Calculated properties

The S 2p3/2 XPS peak of Sr2ScAlS5 [Cmc21] was studied in HSE06, where its electron binding energy with the valence band edge Ev taken as zero equals 159.65 eV.
Within r²SCAN, MoTiNb glass (atomic ratio Mo:Ti:Nb = 72:16:12) (remark: a learned potential made the glass; some cells are partly ordered) is found to have a vibrational specific heat (harmonic, T = 500 K) of 0.278 kJ/(kg K) and a vibrational specific heat (harmonic, T = 600 K) of 0.280 kJ/(kg K).
Within PBEsol, VSiW [I4mm] is found to have an electronic DOS in a window of about ±0.2 eV centered on the Fermi energy of 0.799 states/eV per atom, an average Fermi velocity of 3.662 10⁵ m/s, a VRH shear modulus G of 100.6 GPa, an E_VRH of 264.8 GPa, an elastic constant C11 of 350.0 GPa and an elastic constant C12 of 173.6 GPa.
Within r²SCAN+U, ScGeMoO6 [P42nm] is found to have an avg. Bader charge (Sc) of 2.14 e, an avg. Bader charge (Ge) of 2.56 e, an avg. Bader charge (Mo) of 2.70 e and an avg. Bader charge (O) of -1.23 e.
HfRh2Zn [Fm-3m] was studied in rVV10, where its calculated VBM–CBM gap equals 0.00 eV.
delta-Y2S3 [P21/m] was studied in r²SCAN+D3, where its formation energy equals -2.43 eV atom⁻¹. Experiment gives it a formation enthalpy of -1180 kJ/mol (298 K).
Within r²SCAN+U, KCrV2O7 [P2/c] (at 600 K) is found to have a phonon thermal conductivity of 2.2 W m-1 K-1, a lattice thermal conductivity κl in the absence of isotopic disorder of 2.2 W m-1 K-1, a lattice thermal conductivity of a polycrystal with 100 nm grains of 2.0 W m-1 K-1, a lattice thermal diffusivity of 0.69 mm²/s, an isochoric volumetric heat capacity of 3.13 MJ/(m³ K) and a heat-capacity-weighted relative anharmonic linewidth (% of phonon frequency) of 4.0.
Within r²SCAN + SOC, mobile holes (h⁺) in cubic Pb2MgWO6 is found to have a Seebeck coefficient at 600 K and a carrier concentration of 1e+18 cm⁻³ of 629 uV/K, a Seebeck coefficient at 600 K and a carrier concentration of 1e+19 cm⁻³ of 432 uV/K, a Seebeck coefficient at 600 K and a carrier concentration of 1e+20 cm⁻³ of 247 uV/K and a Seebeck coefficient at 600 K and a carrier concentration of 1e+21 cm⁻³ of 138 uV/K.
Within HSE06, the H–vacancy complex (H_i–V_Al) in theta-Al2O3 [C2/m] is found to have a total spin moment for q = 0 of 2 μB, a total spin moment for q = -1 of 1 μB and a total spin moment for q = -2 of 0 μB.
Within r²SCAN+rVV10 with HSE06 band edges, Ba on Cs's site in CsHoCdTe3 [Cmcm] is found to have a photoluminescence linewidth at room temperature for recombination of a valence-band hole with the defect in charge state -1 of 0.43 eV.
Within r²SCAN, SrAg2Se2 [R-3m] is found to have an E above hull of 70 meV atom⁻¹, a cohesion energy of 3.48 eV atom⁻¹ and a density of 6.36 g/cm3.
Within r²SCAN, HfZr3CN3 [Pm-3m] is found to have an imaginary part of the interband dielectric function at 0.5 eV of 78, an imaginary part of the interband dielectric function at 0.75 eV of 17, an imaginary part of the interband dielectric function at 1 eV of 5.8, an imaginary part of the interband dielectric function at 1.25 eV of 3.3, an imaginary part of the interband dielectric function at 1.5 eV of 3.0 and an imaginary part of the interband dielectric function at 2 eV of 1.9.
Within r²SCAN + SOC, PdSeO4 [C2/c] (remark: The undoped crystal's own electrons and holes change the coefficient by 10 μV/K or more up to 10¹⁸ per cm³ at 900 K, and the second set's often at heavier doping and lower temperature too. Those values hang on the gap, and on giving electrons and holes the same relaxation time. r2SCAN usually makes a gap too narrow. HSE06 gives these bands a gap of 3.26 eV; The holes are so heavy that they may hop rather than move in bands, which the calculation assumes) is found to have a ni(900 K) of 9e+16 cm^-3.
Within r²SCAN, CuSbS [Pnma] is found to have a solar absorptance at zero transmittance of 61 %, a daylight transmission at 10 nm thickness of 32 %, a width of the hyperbolic region of 0.00 eV and a mean imaginary dielectric constant ε₂ due to interband transitions at wavelengths of 800 to 2500 nm of 6.5.
C7H4AgNO2S2 [P21/c] was studied in r²SCAN+rVV10, where its first-order pressure coefficient of the electronic gap equals -109 meV/GPa, its calculated V(dE_g/dV) equals 1.88 eV, its calculated derivative of the smallest direct gap with respect to ln V equals 2.30 eV and its bulk modulus (K) equals 17.3 GPa.
Ba3O2Cl2 [C2/m] was studied in HSE06, where its calculated smallest direct gap equals 4.28 eV and its calculated band gap with SOC equals 3.85 eV.